First-principles data

compound	space group	method	density [g/cm³]	energy relative to competing phases [meV/atom]	cohesive energy [eV atom⁻¹]
SrCd₂P₂ (strontium cadmium phosphide)	P3̄m1	PBE	5.11	-107	2.63